Calculated properties

Q: What does DFT (r2SCAN) give for Ba2CuIn4Ga3 (P-4m2)?
A: The quadrupole coupling size (Cu) is 11.1 MHz and the highest NQR line (Cu) is 5.55 MHz.

Q: What does DFT (r2SCAN) give for Ag5 Al2 La1 (Immm)?
A: The quadrupole coupling size (Al) is 5.43 MHz and the highest NQR line (Al) is 1.49 MHz.

Task: estimate the DFT (r2SCAN) result for Mo2 Rh9 Zn1 (P4/mmm).
Answer: quadrupole coupling size (Zn) 4.47 MHz and highest NQR line (Zn) 1.34 MHz

Q: What does DFT (r2SCAN) give for Mn4 Ta1 Zr1 (R3m)?
A: The quadrupole coupling size (Ta) is 366 MHz and the highest NQR line (Ta) is 78.4 MHz.